DFT-r2SCAN gives Ba4CaZn (space group P4/mmm) a total magnetic moment per formula unit of 0.00 μB. r2SCAN+rVV10 gives KNbO2 (space group R-3m) a total magnetic moment per formula unit of 0.00 μB. DFT-HSE06 predicts that Fe4ZnGaN2 (space group P-6m2) (remark: doubtful: the cell isn't fully relaxed; another spin order may be lower) has a total magnetic moment per formula unit of 14.70 μB. r2SCAN+U gives NaUF4 (space group P3) (remark: the magnetic order is undecided) a total magnetic moment per formula unit of 1.00 μB.